Simulation summary

| formula | space group | method | result |
|---|---|---|---|
| monoclinic In3GaAs3Sb | #8 | r²SCAN+D3(BJ) | cell volume V 449.4 Å³; number of formula units Z 2 |
| MoO3 | Pbcm | HSE06 | cell volume V (16 atoms) 226.3 Å³ |